First-principles data

| Compound | Symmetry | Functional | Result |
|---|---|---|---|
| Pt4Si7 | Fd-3m | DFT (PBEsol) | volume of the unit cell 1469 Å³; number of formula units Z 8 |
| Co2AgCu2In | P-6m2 | DFT (PBEsol) | unit cell volume 81.39 Å³; number of atoms in the cell 6 |
| In2Al3As2Sb3 | Imm2 | PET-MAD-S 1.6 (machine-learned potential) | volume of the conventional unit cell 577.3 Å³; number of formula units Z 2 |
| Mg4CoSTe4 | I-4 | PET-OMat-S (machine-learned potential) | unit-cell volume 606.2 Å³; number of formula units Z 2 |
| WMn2 | P63/mmc | r2SCAN meta-GGA | conventional cell volume 157.9 Å³; number of formula units Z 4; volume per atom 13.16 Å³ |
| Tl3NbO4 | I-43m | r2SCAN meta-GGA | volume of the conventional unit cell (Z = 2) 322.6 Å³; volume per atom 20.16 Å³ |
| tritin tetroxide | C2/m | optB86b-vdW | unit-cell volume 232.3 Å³; number of atoms in the cell 14 |
| LuHI2 | P6_3/mmc | r2SCAN+D3(BJ) | volume of the unit cell (8 atoms) 203.6 Å³ |
| Ti3Si | P4_2/n | r2SCAN meta-GGA | unit cell volume 519.6 Å³; number of atoms in the cell 32 |
| Co2Pd2Ni | R3m | DFT (PBEsol) | unit cell volume (hexagonal axes, Z = 3) 183.9 Å³ |
| NaHgAs | P6_3/mmc | r2SCAN meta-GGA | volume of the unit cell 149.9 Å³; number of atoms in the cell 6 |
| Pt6Ag2Zn | Fmmm | HISS | volume of the conventional unit cell 551.7 Å³; number of formula units Z 4 |
| skippenite (Bi2Se2Te) | R-3m | rVV10 | cell volume (hexagonal axes) 477.7 Å³; number of atoms in the cell 15 |
| NiIn2 | Fm-3m | SevenNet-l3i5 (machine-learned potential) | unit cell volume (12 atoms) 243.5 Å³ |
| PtCoAl | I4mm | DFT (PBEsol) | cell volume (Z = 2) 76.49 Å³ |
| A15 Nb3Au | - | MACE-MPA-0 (machine-learned potential) | unit-cell volume 142.4 Å³; number of atoms in the cell 8 |